Task: estimate the DFT-r2SCAN result for tetragonal Pt₃Cu₂ (#83).
Answer: unit-cell parameter a 6.118 Å, unit-cell edge length c 3.717 Å, theoretical density 17.00 g/cm³, mean nearest-neighbour (NN) spacing 2.658 Å and minimum interatomic distance 2.650 Å

Q: What does DFT-r2SCAN give for monoclinic EuSnF₇ (#4) (remark: without LO-TO splitting)?
A: The ω_max(Γ) is 629 1/cm.

Q: What does DFT-HSE06 give for Sb_Ge (site 3 of 3) in hexagonal ScMn₆Ge₆ (#191) (1 in 18) (remark: doubtful: it includes the strain energy of another functional's geometry)?
A: The substitution energy E_sub is -0.38 eV.

Task: estimate the rVV10 result for orthorhombic C₄H₆N₂O₂Ge (#59).
Answer: E_form -0.38 eV atom⁻¹

Q: What does r²SCAN with spin–orbit coupling give for electrons in In4As3P (P-43m) (remark: The undoped crystal's own electrons and holes change the coefficient by 10 μV/K or more up to 10¹⁸ per cm³ at 900 K, and the second set's often at heavier doping and lower temperature too. Those values hang on the gap, and on giving electrons and holes the same relaxation time. r2SCAN usually makes a gap too narrow. HSE06 gives these bands a gap of 0.57 eV)?
A: The peak thermoelectric power factor per relaxation time at 300 K is 0.59 ×10¹⁰ W/(m K² s), the peak thermoelectric power factor per relaxation time at 600 K is 1.7 ×10¹⁰ W/(m K² s) and the peak thermoelectric power factor per relaxation time at 900 K is 3.4 ×10¹⁰ W/(m K² s).

Task: estimate the r²SCAN with HSE06 band edges result for V_Sr in orthorhombic SrCuScS₃ (#63) (remark: further charges may be stable).
Answer: no. of unpaired e⁻ (charge -1) 1 and no. of unpaired e⁻ (charge -2) 0.00

Task: estimate the DFT-r2SCAN result for rhombohedral Ag₆HgF₁₂ (#148).
Answer: total DOS at the Fermi energy calculated with SOC 0.38 per eV per atom

Task: estimate the r²SCAN+rVV10 result for orthorhombic Sc₃Te₄ (#65).
Answer: elastic constant C11 86.8 GPa, elastic constant C12 19.5 GPa, elastic constant C13 42.1 GPa, elastic constant C22 134 GPa, elastic constant C23 17.0 GPa and elastic constant C33 99.1 GPa